First-principles data

Ca2Zn11CuGe4 in I4/mmm, No. 139 was studied in HSE06, where its computed electronic band gap equals 0.0 eV.
LaYRhPt in Amm2, No. 38 was studied in r2SCAN, where its unscreened intraband plasma energy equals 3.98 eV, its lowest unscreened intraband plasma energy over electric-field directions equals 3.35 eV, its position of the lowest plasmon resonance equals 11.55 eV, its percentage of solar radiation absorbed by an opaque slab equals 45 %, its daylight transmission at 10 nm thickness equals 23 % and its spectral width of the hyperbolic regime equals 0.00 eV.
Cs2OsI2Cl4 in I4/mmm, No. 139 was studied in r²SCAN+rVV10, where its in-plane (ab) hole effective mass equals 2.2 m₀ and its m_h* (∥ c) equals 2.2 m₀.
Within LDA, Pb3Cd2SeTe4 in R-3m, No. 166 is found to have a ΔH_f of -0.4 eV atom⁻¹.
AgTeF6 in Fm-3m was studied in HSEsol, where its density of electronic states g(E) within roughly 0.2 eV on either side of the Fermi level equals 0.160 states/eV per atom.
Within r2SCAN, Zr3Pd2PtZn3 in P-62m, No. 189 is found to have an unscreened intraband plasma energy of 3.47 eV, a lowest unscreened intraband plasma energy over electric-field directions of 2.85 eV, a position of the lowest plasmon resonance of 13.05 eV, a percentage of solar radiation absorbed by an opaque slab of 42 %, a daylight transmission at 10 nm thickness of 20 % and a spectral width of the hyperbolic regime of 0.00 eV.
MgSnSb in P21/m was studied in r²SCAN+rVV10, where its absorptive part ε_2 of the interband dielectric function averaged from 800 to 2500 nm equals 11.
The (10-2) face of nickelpicromerite (K2Ni(SO4)2·6H2O) (a half layer of H termination above a half layer of H and H, from the bulk band edges) was studied in r²SCAN+U, where its E_vac − E_VBM equals 6.3 eV.
Within r2SCAN, NiRhIr6 in P4/mmm, No. 123 is found to have a compression modulus of 337 GPa.
Within r2SCAN, VMoIr6 in P-6m2, No. 187 is found to have an elastic constant C11 of 651 GPa, an elastic constant C12 of 203 GPa, an elastic constant C13 of 206 GPa, an elastic constant C33 of 692 GPa and an elastic constant C44 of 179 GPa.
Li4RuO5 in C2/c, No. 15 was studied in r2SCAN, where its mean Bader charge on lithium atoms equals 0.90 e, its mean Bader charge on ruthenium atoms equals 2.18 e and its mean Bader charge on oxygen atoms equals -1.15 e.
Rh4NiMn5 in P3m1, No. 156 was studied in PET-OMat-S (machine-learned potential) (remark: without LO-TO splitting), where its highest phonon wavenumber at q = 0 (without LO–TO splitting) equals 304 cm⁻¹.
Within mTASK, the point defect Cu(Zn) in ZnSiO3 in Ibam, No. 72 (1 out of 8) is found to have a total magnetic moment per cell of 0.997 μ_B and a maximum site-projected spin moment of 0.744 μ_B.
Within HSE06, AcAlH6 in R-3m is found to have a computed electronic band gap of 3.5 eV.
Within r²SCAN+rVV10, ordered RbZnSb0.5As0.5 in P-6m2, No. 187 is found to have a volume-normalized absorption cross section of a small nanosphere in water (400–700 nm) of 6.5 μm²/μm³ and a volume-normalized absorption cross section of a small nanosphere in water (700–1350 nm) of 1.5 μm²/μm³.
Within r²SCAN+rVV10, I4/mmm Ba2PbO4(001) on P-3m1 BaMg2P2(10-11) is found to have a W_sep of 1.15 J/m2, a smallest cross-interface atomic separation of 1.98 Å and an interfacial dipole energy of -1.44 eV.
Cs2Li3GaSe4 in Ibam, No. 72 was studied in r²SCAN+rVV10, where its occupied Se 4p band center relative to the valence band maximum equals -1.23 eV.
a Zr3GeO(130) slab in Cmcm, No. 63 was studied in r2SCAN, where its surface energy per unit area equals 1.4 J/m2.
Within vdW-DF3-opt2, BaAsF in Cmcm, No. 63 (remark: doubtful: the k-mesh, or the interpolation on it, may be too coarse) is found to have a density of electronic states g(E) within roughly 0.2 eV on either side of the Fermi level of 0.184 states/eV per atom.
LaAuGe3 in Cmcm, No. 63 was studied in r2SCAN, where its spectral width of the hyperbolic regime equals 0.07 eV and its absorptive part ε_2 of the interband dielectric function averaged from 800 to 2500 nm equals 34.
GaSiO3 in P-31m, No. 162 was studied in HSE06, where its computed min. direct gap equals 5.44 eV and its computed energy gap including spin-orbit interaction equals 5.44 eV.
Fe3Pt2Ni in P4/mmm, No. 123 was studied in PBEsol, where its density of electronic states g(E) within roughly 0.2 eV on either side of the Fermi level equals 0.696 states/eV per atom, its spin polarization ratio near the Fermi energy equals -45.45 %, its Hill shear modulus equals 110.6 GPa, its aggregate Young's modulus Y (VRH) equals 285.1 GPa, its elastic tensor component C11 equals 437.4 GPa and its elastic tensor component C12 equals 84.70 GPa.
ordered Sr2AsCl0.5Br0.5 in P-1, No. 2 (P-1-ordered) was studied in CAM-B3LYP, where its computed electronic band gap equals 4.6 eV.
P42/nmc HfO2(100) on I23 Bi12GeO20(110) was studied in r²SCAN+rVV10, where its W_sep equals 1.50 J/m2, its smallest cross-interface atomic separation equals 2.08 Å and its interfacial dipole energy equals 0.349 eV.